Rb<sub>4</sub>P<sub>2</sub>S<sub>6</sub> (P2<sub>1</sub>/c, No. 14)
functional: r²SCAN+rVV10
volume: 30 Å³/atom

Ti<sub>4</sub>CaSr<sub>3</sub>O<sub>12</sub> (C2, No. 5)
functional: r²SCAN
hole mass (at 2° from [101]): 1.6 m_e
hole mass (along b): 1.6 m_e
hole mass (at 2° from [10−1]): 4.6 m_e